crystal; symmetry; theory; result
CaSnZr2O6; Pmm2, no. 25; DFT-PBE; "unit cell volume 152.9 Å³; number of formula units Z 1"
LaYCl6; P-6, no. 174; PET-OMAD-S+D3(BJ) (machine-learned potential); "volume of the unit cell 192.9 Å³; number of atoms in the cell 8"
SnSi2O6; C222, no. 21; DFT-PBE; "conventional cell volume 297.7 Å³; number of atoms in the cell 18; volume per atom 16.54 Å³"
Li3Zn; Fm-3m; PET-MAD-S 1.6 (machine-learned potential); "volume of the unit cell 259.1 Å³; number of atoms in the cell 16"
Ti2PdCu2; P4/nmm, no. 129; PET-MAD-S 1.6 (machine-learned potential); "volume of the unit cell 142.1 Å³; number of formula units Z 2; volume per atom 14.21 Å³"
AgAu3Hg4S4; P-1, no. 2; MACE-MPA-0 (machine-learned potential); "unit cell volume 316.4 Å³; number of atoms in the cell 12; volume per atom 26.37 Å³"
Si3As4; P-43m; DFT-r2SCAN; "volume of the conventional unit cell (7 atoms) 151.2 Å³; volume per atom 21.60 Å³"
chalcopyrite ZnSiP2; I-42d; vdW-DF; "cell volume V 328.1 Å³; number of formula units Z 4; volume per atom 20.51 Å³"